DFT results

LaSc₂LuO₆ in R3 was studied in MACE-MPA-0+D3(BJ) (machine-learned potential), where its unit cell volume (hexagonal axes) equals 390.0 Å³ and its number of formula units Z equals 3.
Within r2SCAN meta-GGA, SrCaAuAg in F-43m is found to have a conventional cell volume of 421.1 Å³ and a number of formula units Z of 4.
Within DFT (PBEsol), CrReS₄ in P2/m is found to have a volume of the unit cell (6 atoms) of 87.55 Å³.
Within PBE0, MgO in Pm-3m is found to have a unit cell volume (Z = 1) of 17.98 Å³.
NiIr7 in I4/mmm was studied in GFN1-xTB (tight binding), where its conventional cell volume equals 238.5 Å³ and its number of atoms in the cell equals 16.
CaZn3O4 in Cm was studied in r2SCAN meta-GGA, where its unit cell volume equals 208.8 Å³ and its number of atoms in the cell equals 16.
Mg₃SSeTe in Cm was studied in MACE-MPA-0 (machine-learned potential), where its cell volume (Z = 2) equals 335.2 Å³.
Within DFT (PBEsol), GaAl4N5 in Immm is found to have a unit cell volume of 170.2 Å³ and a number of formula units Z of 2.
Within r2SCAN+rVV10, Hf₂TaReS₄Se₄ in C2/m is found to have a conventional cell volume (24 atoms) of 516.1 Å³.
Hf₆Fe₂CoN₆ in Fmmm was studied in PET-OMat-S (machine-learned potential), where its unit cell volume (Z = 4) equals 704.1 Å³.
Within r2SCAN meta-GGA, phenacite-type lithium molybdate is found to have a unit-cell volume (hexagonal axes, 126 atoms) of 1697 Å³.
Cd₂HgS₂Se in P3m1 was studied in Stillinger-Weber (force field), where its unit-cell volume equals 155.2 Å³ and its number of atoms in the cell equals 6.